First-principles data

C10H9BrCuNS (P-1) was studied in r2SCAN+rVV10, where its quadrupole coupling size (Cu) equals 55.7 MHz, its highest NQR line (Cu) equals 31.5 MHz, its field gradient Vzz (S) equals 17.5 ×10²¹ V/m², its field gradient's asymmetry (S) equals 0.56, its quadrupole coupling size (S) equals 29.3 MHz and its highest NQR line (S) equals 15.4 MHz. ordered Cr2In0.5Ga0.5C (P-6m2) was studied in r²SCAN, where its nearest neighbours (Cr–C) equals 2.01 Å, its nearest neighbours (Cr–Ga) equals 2.70 Å and its nearest neighbours (Cr–In) equals 2.91 Å. Cl8Fe3Na2 (R-3) was studied in r2SCAN+U, where its magnetic moment equals 0.00 μB per atom. Within r²SCAN, AlCu4Y (Cmmm) is found to have a nearest neighbours (Cu–Al) of 2.51 Å and a nearest neighbours (Y–Cu) of 2.88 Å. BaF4K2 (I41/amd) was studied in r²SCAN, where its shear modulus equals 18 GPa and its Young's modulus equals 48 GPa. PbSi3Sn6 (R3m) was studied in HSE06, where its volume equals 30.8 Å³ per atom. Within GGA-PBEsol, WCu (P-1) is found to have a volume of 13.7 Å³ per atom. Within MEAM (force field), α-titanium (P63/mmc) (uniaxial [11-20] strain of -1%) is found to have a lowest optical phonon at the zone centre (negative if imaginary) of 168.8 cm⁻¹. Within optPBE-vdW, La2PSe (C2/c) (remark: doubtful: it includes the strain energy of another functional's geometry) is found to have a formation energy of -1.92 eV per atom. Within GGA-PBEsol, the (10-10) surface of Pt3Sc2Sn (P-3m1) (4.0 Å thick film) is found to have a theoretical band gap of 0.00 eV. GaLiZn2 (Fm-3m) was studied in r²SCAN, where its shear modulus equals 18 GPa and its Young's modulus equals 49 GPa. Within r2SCAN+U, ScCrNbO6 (P-31c) is found to have a bulk over shear modulus of 3.95, a longitudinal sound speed of 7.22 km/s, a transverse sound speed of 3.14 km/s, a mean sound speed of 3.55 km/s, a Debye temperature of 473 K and a minimum lattice thermal conductivity of 1.5 W/(m K).